First-principles data

Ta4SrO11 (P6322), n-type carriers by HSE06 + spin-orbit coupling -> S (900 K, doping 1e+18 cm⁻³) -759 μV K⁻¹, S (900 K, doping 1e+19 cm⁻³) -561 μV K⁻¹, S (900 K, doping 1e+20 cm⁻³) -363 μV K⁻¹, S (900 K, doping 1e+21 cm⁻³) -174 μV K⁻¹
MgZr2In (Cmmm) by PET-OMAD-S (machine-learned potential) -> mean atomic volume 21.0 Å³ per atom
C9H20O4S2 (P-1) by r²SCAN+rVV10 -> E_hull 111 meV/atom, cohesive energy 4.18 eV atom⁻¹, ρ_calc 1.48 g/cm^3
PtMn4Ti5 (P4/mmm) by r2SCAN -> density of states at the Fermi energy including spin-orbit interaction 0.49 per eV per atom, cohesive energy with SOC 4.46 eV atom⁻¹
SnZnO2 (Pbca) by HSE06 -> formation enthalpy -1.37 eV atom⁻¹
Al2Fe6NbSc3 (Cm), double counting: fixed, bands: pbesol, kelvin: 600 by PBEsol+DMFT at 600 K with a fixed double counting -> magnetic-ion contribution to the states at the poorer edge of the DMFT gap (0 if there is no gap or a wide band sets it) 0.00 %
Zr2HfCa3As6 (C2/m) by r2SCAN -> absolute value of the nuclear quadrupole coupling constant of zirconium 8.43 MHz, highest NQR transition frequency for Zr 2.53 MHz
Ag3PSe4 (P-43n) by r2SCAN (remark: has imaginary modes) -> static dielectric constant 13.2
zinc-blende manganese monoselenide(100), outermost layer a half layer of Mn, subsurface Se, from the bulk band edges by HSE06 -> surface ionization potential 8.02 eV
ZrAsTe (Immm) by r²SCAN+D4 -> ρ_calc 6.82 g/cm^3, E_compound − E_competing phases -9 meV/atom, electronic DOS g(E_F) 0.11 per eV per atom
NbCaRbS4 (P21/m) by r²SCAN+rVV10 -> nearest-neighbour bond length d(Nb–S) 2.25 Å, nearest-neighbour bond length d(Ca–S) 2.88 Å, nearest-neighbour bond length d(Rb–S) 3.26 Å
ordered Ta0.5Nb0.5RuCoPt (Pmmm), 2 + 2 superlattice by r2SCAN -> mean atomic volume 14.0 Å³ per atom
Cu3La4Sb8 (P-4m2) by r²SCAN+rVV10 -> La-5d N(E_F) per eV per La atom 0.25, La-4f N(E_F) per eV per La atom 0.095, Cu-3d N(E_F) per eV per Cu atom 0.12, Sb-5s N(E_F) per eV per Sb atom 0.024, Sb-5p N(E_F) per eV per Sb atom 0.36
FeNaO6I (P312) by HSE06 -> frequency of the lowest Γ-point optical mode (negative values denote imaginary frequencies) 137.7 cm^-1
CdPbSe2 (P63mc), -4.5% uniaxial strain along [11-20] by PBEsol -> theoretical band gap E_g 0.80 eV
Nb2V2W3 (C2/m) by r2SCAN -> V magnetic moment 0.43 μB